DFT results

Within mBEEF, Rb2AgCuTe2 [P-6m2, hexagonal] is found to have an energy of formation of -0.74 eV/atom.
Within DFT-r2SCAN, ZrTiC [C2/m, monoclinic] is found to have an energy of formation of -0.70 eV/atom.
Within DFT-r2SCAN, Y2Pd3AuGe4 [P-4m2, tetragonal] is found to have an energy of formation of -0.73 eV/atom.
Within DFT-r2SCAN, Ti4SnC2 [R-3m, rhombohedral] is found to have an energy of formation of -0.74 eV/atom.
Hf2Cl4IBr3 [P1] was studied in GAM (remark: doubtful: it includes the strain energy of another functional's geometry), where its energy of formation equals -1.45 eV/atom.
AlTaVO6 [P4_2nm, tetragonal] was studied in r2SCAN+U, where its energy of formation equals -3.00 eV/atom.
When BaC2 (I4/mmm) is measured, the formation enthalpy is -17.7 kcal/mol (298 K). CaC2-type BaC2 was studied in r2SCAN+D3, where its energy of formation equals -0.08 eV/atom.
ScNi2Al [P6_3/mmc, hexagonal] was studied in rev-vdW-DF2, where its energy of formation equals -0.62 eV/atom.
Hf2Zr2Al3 [P6/mmm, hexagonal] was studied in mBEEF, where its energy of formation equals -0.46 eV/atom.
Within DFT-r2SCAN, Ni5Zn4Al [P4/mmm, tetragonal] is found to have an energy of formation of -0.34 eV/atom.
Ti3PdN [Imma, orthorhombic] was studied in DFT-r2SCAN, where its energy of formation equals -1.12 eV/atom.
Within DFT-r2SCAN, MgMn3CoNi3 [P4/nmm] is found to have an energy of formation of -0.23 eV/atom.
Within DFT-r2SCAN, ScTaO4 [Pbcn, orthorhombic] is found to have an energy of formation of -3.40 eV/atom.
Within DFT-r2SCAN, HfTiSi [P-62m, hexagonal] is found to have an energy of formation of -0.80 eV/atom.
Within vdW-DF3-opt2, Ba4Hg2BiAsSb2 [Pm, monoclinic] (remark: doubtful: it includes the strain energy of another functional's geometry) is found to have an energy of formation of -0.82 eV/atom.
Within DFT-r2SCAN, MgTiN2 [R-3m, rhombohedral] is found to have an energy of formation of -1.56 eV/atom.
Within DFT-r2SCAN, RhRuO4 [P2_1/c, monoclinic] is found to have an energy of formation of -1.10 eV/atom.
Within HSE06+D3(BJ), C4H6 [C2/m] (remark: doubtful: it includes the strain energy of another functional's geometry) is found to have an energy of formation of 0.04 eV/atom.
Ba2SrMg6N6 [P-31m, trigonal] was studied in PET-OMat-S+D3(BJ) (machine-learned potential), where its energy of formation equals -0.77 eV/atom.
Within DFT-r2SCAN, Ba2NiPt3Sn4 [P-4m2, tetragonal] is found to have an energy of formation of -0.74 eV/atom.
MgAs2 [I4122] was studied in rMS-RPBEl, where its energy of formation equals -0.37 eV/atom.
Within r2SCAN+rVV10, CsCdH [Cmcm, orthorhombic] is found to have an energy of formation of -0.15 eV/atom.
As4Se4IBr3 [Cm] was studied in r2SCAN+D3(BJ), where its energy of formation equals -0.36 eV/atom.
Sr2MoO5 [P1] was studied in DFT-r2SCAN, where its energy of formation equals -2.77 eV/atom.